Computed values

crystal & symmetry & method & calculated smallest direct gap [eV] & experimental value \\
\hline
α-NaOH & Cmcm & DFT-HSE06 & 4.81 & - \\
LiMnO2 & Cm & r²SCAN+U+rVV10 & 2.07 & - \\
La$_3$CuO$_5$ & No. 6 & DFT-r2SCAN & 2.82 & - \\
potassium hexafluorobromate(V) & No. 166 & DFT-HSE06 & 5.03 & - \\
sodium borofluoride & No. 88 & DFT-r2SCAN & 9.24 & - \\
disodium molybdate & No. 63 & DFT-HSE06 & 6.02 & Na2MoO4 (Fd-3m): optical gap = 4.57 eV (absorption edge from [F(R)hv]^2 plot, UV-Vis diffuse reflectance) \\
Cs$_3$Mo$_2$Br$_9$ & No. 160 & DFT-r2SCAN & 2.44 & - \\
HgCdSbBr & No. 51 & DFT-HSE06 & 1.89 & - \\
Mg$_2$PI & No. 166 & DFT-r2SCAN & 3.35 & - \\
V$_5$O$_6$ & No. 2 & r²SCAN+U & 0.45 & - \\
KPF6 & R-3 & r²SCAN+rVV10 & 8.72 & - \\
K$_2$MgFeH$_6$ & No. 225 & DFT-r2SCAN & 1.02 & - \\
ScHfBr$_4$F$_2$ & No. 2 & DFT-HSE06 & 0.40 & - \\
Cs$_2$AuO$_2$I & No. 63 & DFT-HSE06 & 3.63 & - \\
rhombohedral diarsenic tritelluride & - & DFT-HSE06 & 0.59 & As2Te3 (C2/m): band gap = 1.0 eV (298 K) \\
RbScP2O7 & R3m & DFT-HSE06 & 6.46 & - \\